* NbV2Si (space group Ama2): DFT (r2SCAN) computed band gap 0.0 eV